crystal & method & remark & result \\
\hline
NbN (100) contact to 1L BiOCl & r2SCAN+rVV10 with HSE06 band edges & this method failed a lab check: a barrier's change between two contacts, against spectra & Schottky barrier to the valence band 4.154 eV \\
Pt (110) contact to 1L Bi$_2$Se$_3$ & r2SCAN+rVV10 with HSE06 band edges & the sheet didn't stay whole; this method failed a lab check: a barrier's change between two contacts, against spectra & Schottky barrier to the valence band 1.473 eV \\
monolayer BiOBr on Bi(0001) & r2SCAN+rVV10 with HSE06 band edges & this method failed a lab check: a barrier's change between two contacts, against spectra & Schottky barrier to the valence band 3.42 eV \\
a-Al$_{0.8}$Ta$_{0.2}$O$_{1.24}$N$_{0.31}$ gate dielectric on 4H-SiC & r2SCAN with hybrid band edges & a learned potential made the glass & valence-band edge of 4H-SiC above that of Al$_{0.8}$Ta$_{0.2}$O$_{1.24}$N$_{0.31}$ 1.977 eV \\
largely disordered AlLu/a-ZrO$_2$, with 4.5 interfacial O atoms per nm² & r2SCAN with HSE06 band edges & a learned potential made the glass; doubtful & Schottky barrier to the valence band 4.441 eV \\
a-TiO$_2$ gate dielectric on GaP & r2SCAN with hybrid band edges & a learned potential made the glass; this method failed its lab check & valence-band edge of GaP above that of TiO$_2$ 2.441 eV \\
crystalline Hf$_3$TiC$_4$/a-ZrO$_2$ & r2SCAN with HSE06 band edges & a learned potential made the glass; doubtful & Schottky barrier to the valence band 3.299 eV \\
Pd$_2$B/ZnO (0001) metal-semiconductor junction & r2SCAN with HSE06 band edges & this method failed its lab check & Schottky barrier to the valence band 2.28 eV \\